DFT results

Rh4Ni5 (I4/mmm) by SevenNet-0 (machine-learned potential) → unit cell volume 225.7 Å³, number of formula units Z 2, volume per atom 12.54 Å³
RbAgSiTe3 (C2/m) by r2SCAN+rVV10 → unit cell volume 862.6 Å³, number of atoms in the cell 24, volume per atom 35.94 Å³